DFT results

When germanium incorporated on the nitrogen sublattice in 3C-AlN (1/16 substitution) is calculated with PBE+D3(BJ), the net spin moment of the cell is 1 μB and the largest spin moment on one atom is 0.512 μB. When CaBeB2O5 [C2, no. 5] is calculated with r2SCAN+rVV10, the static dielectric constant is 8.5. When Na2SrSbH [P4/mbm, no. 127] is calculated with r2SCAN+rVV10, averaged at 300 K, the mean hole mass is 0.37 mₑ. We ran GGA-PBEsol on ScPd2Al [Fm-3m, no. 225] (in the unit cell of ScPd2Sn) and found that its density of states within about 0.2 eV of the Fermi level is 0.509 states/eV per atom and its mean Fermi velocity is 6.254 10⁵ m/s.